Q: What does DFT (PBE) give for Ti2PtZn in P4mm?
A: The unit-cell volume is 63.17 Å³ and the number of atoms in the cell is 4.

Task: estimate the r2SCAN meta-GGA result for Au1 Si1 in Pnma.
Answer: unit-cell volume (8 atoms) 150.7 Å³ and volume per atom 18.84 Å³

Task: estimate the DFT (PBEsol) result for Co3 Hf1 in Pm-3m.
Answer: unit-cell volume (4 atoms) 49.54 Å³ and volume per atom 12.38 Å³

Q: What does r2SCAN+rVV10 give for In5 Ti2 in P4/mbm?
A: The unit-cell volume (Z = 2) is 296.5 Å³ and the volume per atom is 21.18 Å³.

Q: What does r2SCAN meta-GGA give for Cd1 H1 Ni3 in Pm-3m?
A: The unit-cell volume (5 atoms) is 51.60 Å³.

Q: What does r2SCAN meta-GGA give for Bi1 Ca8 In2 in C2/m?
A: The unit-cell volume (22 atoms) is 747.8 Å³ and the volume per atom is 33.99 Å³.

Task: estimate the PBE+D3(BJ) result for ilmenite MgSnO3.
Answer: unit-cell volume (hexagonal axes) 352.1 Å³ and number of formula units Z 6

Task: estimate the HSE06 hybrid DFT result for Cd2 Hg1 O6 Zn3 in P3m1.
Answer: unit-cell volume 171.9 Å³ and number of formula units Z 1

Task: estimate the DFT (PBEsol) result for Mo2 Nb1 in I4/mmm.
Answer: unit-cell volume (Z = 2) 95.98 Å³

Task: estimate the MACE-MPA-0 (machine-learned potential) result for Au3 Co3 Fe2 in Pmmm.
Answer: unit-cell volume 112.2 Å³, number of atoms in the cell 8 and volume per atom 14.02 Å³

Q: What does r2SCAN meta-GGA give for ScRu2Ge2 in P4/nmm?
A: The unit-cell volume is 170.0 Å³ and the number of atoms in the cell is 10.

Task: estimate the MACE-MPA-0 (machine-learned potential) result for Fe2 Ni1 in P-3m1.
Answer: unit-cell volume (Z = 1) 35.11 Å³ and volume per atom 11.70 Å³